Within an independent-particle absorption spectrum with spin-orbit coupling (PBE, with HSE06's shift), RbH2IBr2 in Cm (gap: HSE06, wavelength: 589, thickness: 500) is found to have an Abbe number ν_d with spin-orbit interaction included of 27.4.